Computed values

crystal	symmetry	functional	volume of the unit cell [Å³]	number of atoms in the cell	volume per atom [Å³]
Cu3YBa2O8	P4/mmm, No. 123	DFT-r2SCAN	172.6	14	12.33